First-principles data

TiGeO3 (R-3, #148), scheme: MBD-FI, parts: layers by HSE06+MBD-FI (on r2SCAN+U+rVV10's structures) -> HSE06 exfoliation energy per unit area with many-body dispersion (MBD-FI) 14.3 meV/Å^2